Calculations on InAl4BiSb4 (P3m1, No. 156) with r2SCANh yield a calculated band gap of 0.64 eV.

Calculations on MnFeSe2 (P-4m2, No. 115) with r2SCAN+rVV10 yield a rigidity modulus of 16.7 GPa, an E-modulus of 40.8 GPa, a Poisson's coefficient ν of 0.22, a theoretical density of 5.06 g/cm3, a bulk modulus under hydrostatic loading of 22.0 GPa and a universal anisotropic index of 1.3.

Calculations on the (100) surface of HfTi3N4 (Pm-3m) (ending in HfTiN2 over Ti2N2) with r2SCAN yield a work function of 2.30 eV.

With r2SCAN, we obtain for Sc3Mg2Zn2 (C2/m) an electronic density of states at the Fermi level N(E_F) of 0.84 per eV per atom.

With rVV10, we obtain for BaSn2I6 (R-3m) a V/N of 44.2 A^3/atom.

Calculations on C5H3N3OS (C2/c) with r2SCAN+rVV10 yield a C 2p orbital occupancy per atom of 2.6, a band center ε_2p − E_VBM of occupied C states of -4.55 eV, a H 1s orbital occupancy per atom of 0.7, a band center ε_1s − E_VBM of occupied H states of -5.94 eV, an O 2p orbital occupancy per atom of 4.6 and a band center ε_2p − E_VBM of occupied O states of -3.42 eV.

Calculations on F-43m ZnSe(111)A deposited on Pnma Ca2Si(001) with r2SCAN+rVV10 with HSE06 band edges yield an E_v(ZnSe) - E_v(Ca2Si) of -1.39 eV and an E_c(ZnSe) - E_c(Ca2Si) of 0.279 eV.

With r2SCAN, we obtain for NaEuPO4 (Cmcm, No. 63) an energy above the hull (EAH) of 58 meV atom⁻¹, an E_coh of 5.34 eV atom⁻¹ and a theoretical density of 4.58 g/cm3.

With r2SCAN shifted to the HSE06 gap+SOC, we obtain for Sc2Te3 (P-1, No. 2) a calculated offset of the absorption onset above the band gap of 0.55 eV, a threshold energy for direct absorption of 10 per micrometer of 1.75 eV, an α_dir(589 nm) of 22 per μm and a maximum theoretical PV efficiency for a 0.5-micrometer-thick absorber (direct absorption only) of 8.0 %.

Calculations on Zn2AuInTe4 (I-42m) (temperature: 300) with Boltzmann equation in PBEsol yield an average lattice thermal conductivity at 300 K from the Boltzmann transport equation (PBEsol) of 1.79 W/m·K, a lowest directional κ_L at 300 K from the PBEsol phonon Boltzmann transport equation of 1.56 W/m·K, a PBEsol-BTE phonon thermal conductivity anisotropy factor (maximum/minimum) at T = 300 K of 1.22, a mean relative phonon linewidth at 300 K (BTE, PBEsol) of 2.81 % and a relative contribution of phonon coherences to the lattice thermal conductivity at 300 K (BTE, PBEsol) of 4.47 %.

Calculations on MgSb4Te7 (P-3m1, No. 164) with r2SCAN yield a bulk modulus of 23 GPa.

With r2SCAN, we obtain for SrMg3Si2 (C2/m, No. 12) an average partial charge on strontium by Bader partitioning of 1.37 e, an average partial charge on magnesium by Bader partitioning of 1.45 e and an average partial charge on silicon by Bader partitioning of -2.86 e.

With r2SCAN+rVV10, we obtain for NaInGeTe4 (I-4, No. 82) an electron effective mass for density of states calculations of 0.39 m_e, a CB effective density of states at 300 K of 6.2e+18 cm^-3, an energy separation between the two lowest conduction bands of 1.05 eV, a hole mass of 1.2 m_e, a DOS effective mass m*_DOS (holes) of 5.9 m_e and an effective density of states in the valence band at 300 K of 3.6e+20 cm^-3.

With PBEsol, we obtain for AgCdSbS4 (I-4, No. 82) a calculated band gap of 0.97 eV.

With r2SCAN+U, we obtain for RbSr2Cr2F11 (I4/mmm, No. 139) an energy above the hull (EAH) of 4 meV atom⁻¹ and a theoretical density of 3.88 g/cm3.

With r2SCAN, we obtain for HfNbS (Pnma) a calculated band gap of 0.00 eV.

Calculations on AlBN2 (R3m, No. 160) (+2% equibiaxial strain in (0001)) with r2SCAN yield a V/N of 8.5 A^3/atom.

Calculations on Cd(0001) on PbWO4(001) (scheelite structure) with r2SCAN+rVV10 (remark: this method failed a lab check: a work of adhesion's change between two substrates) yield an ideal work of separation (W_sep) of 0.410 J/m^2, a W_ad (capped at 2γ_metal) of 0.407 J/m^2 and a contact angle of 96.6 degrees.

With r2SCAN, we obtain for BaHfAu2Ga2 (P-6m2, No. 187) (remark: metallic, and in good metals electrons carry most of the heat) a Wiedemann–Franz electronic thermal conductivity at 300 K of 13 W/m·K, a Pugh ratio (K/G) of 2.08, a compressional wave velocity of 3.61 km/s, a shear wave velocity of 1.96 km/s, a mean acoustic wave velocity of 2.18 km/s, a Debye temperature θ_D of 229 K and a κ_L,min of 0.52 W/m·K.

With r2SCAN+rVV10, we obtain for C20H20Cl2N2O4 (P-1, No. 2) an elastic constant C24 of -3.8 GPa, an elastic constant C25 of 2.8 GPa, an elastic constant C26 of 0.4 GPa, an elastic constant C34 of 4.3 GPa, an elastic constant C35 of -1.3 GPa and an elastic constant C36 of 0.8 GPa.

With r2SCAN, we obtain for ZrRuRh2B (P4/mmm, No. 123) an elastic constant C11 of 461 GPa, an elastic constant C12 of 126 GPa, an elastic constant C13 of 136 GPa, an elastic constant C33 of 456 GPa, an elastic constant C44 of 109 GPa and an elastic constant C66 of 76.2 GPa.

With r2SCAN with HSE06 band edges, we obtain for a vacancy on the As sublattice in Zn2SnSiAs4 (I-4, No. 82) (remark: further charges may be stable) a number of unpaired electrons in the +1 charge state of 0.00, a number of unpaired electrons in the 0 charge state of 1 and a number of unpaired electrons in the -1 charge state of 0.00.

Calculations on LiLa4RhO8 (Cmmm, No. 65) with r2SCAN yield an EFG tensor eigenvalue V_zz for Li of 0.42 ×10²¹ V/m², a Li quadrupolar asymmetry parameter η_Q of 0.00, a size of the Li NMR quadrupolar coupling C_Q of 0.401 MHz, a highest NQR transition frequency for Li of 0.201 MHz, an EFG tensor eigenvalue V_zz for Rh of 13.9 ×10²¹ V/m² and a Rh quadrupolar asymmetry parameter η_Q of 0.19.

Calculations on ScInSe3 (Cmc21) with r2SCAN+rVV10 yield a size of the In NMR quadrupolar coupling C_Q of 264 MHz and a highest NQR transition frequency for In of 43.8 MHz.

With r2SCAN+U, we obtain for Cs2Ni2Mo3O12 (P213) an average electron effective mass of 37.00 m_e.

Calculations on BaCoNiGe2 (I-4m2) with r2SCAN+SOC yield a MCA constant of 0.098 MJ/m³ and an E_MAE of 0.062 meV per magnetic atom.

With a hydrogen-like model (on r2SCAN+rVV10's band mass), we obtain for Ta on Mo's site in W3MoSe8 (P-6m2) (remark: a hydrogen-like estimate) an acceptor level above the VBM of 0.10 eV and an ionization energy of the deepest defect level, measured from the nearer band edge of 0.10 eV.

Calculations on C16H10CdN6S2 (P-1, No. 2) with r2SCAN+SOC yield a SOC-corrected r2SCAN band gap of 2.45 eV.

With r2SCAN, we obtain for Y3IrS2 (I4/mmm, No. 139) a hyperbolic window width of 0.00 eV and an interband ε_2 averaged over 800–2500 nm of 9.8.

With r2SCAN, we obtain for YSc2Sn (P4/mmm, No. 123) an electronic density of states at the Fermi level N(E_F) of 0.64 per eV per atom.

With r2SCAN+rVV10, we obtain for C17H14O (P-1, No. 2) an avg. Bader vol. (C) of 10.6 Å^3, an avg. Bader vol. (H) of 6.5 Å^3 and an avg. Bader vol. (O) of 17.8 Å^3.

Calculations on Ti vacancy in karrooite (MgTi2O5) (Cmcm) (in the growth that favours it most) with r2SCAN with HSE06 band edges (remark: further charges may be stable) yield a ΔE_f(q = -4) with the Fermi energy at the VBM of 14.83 eV.